Calculated properties

EAM (force field) run on Co3Ni7 (space group Amm2) finished: unit cell volume = 232.3 Å³, number of atoms in the cell = 20, volume per atom = 11.62 Å³
SevenNet-0 (machine-learned potential) run on In₂AlBN₄ (space group P6̄m2) finished: unit cell volume (8 atoms) = 98.61 Å³
r2SCAN meta-GGA run on Au₃Zn₂Al (space group Cmmm) finished: unit cell volume = 188.8 Å³, number of atoms in the cell = 12
DFT (PBE) run on KOs₂O₆ (space group Fd3̄m) finished: unit cell volume (Z = 8) = 1056 Å³, volume per atom = 14.67 Å³